Simulation summary

Formula & Symmetry & Method & Calculated band gap [eV] \\
\hline
thallium yttrium manganese selenide (TlYMnSe₃) & #63 & r2SCAN+rVV10 & 1.8 \\